Al2Cl2I3Br (space group P1)
functional: MACE-MPA-0+D3(BJ) (machine-learned potential)
volume of the conventional unit cell: 242.3 Å³
number of formula units Z: 1

ordered MgPtGe0.5Si0.5 (space group P2_1/m)
functional: DFT (r2SCAN)
volume of the conventional unit cell (12 atoms): 198.2 Å³
volume per atom: 16.52 Å³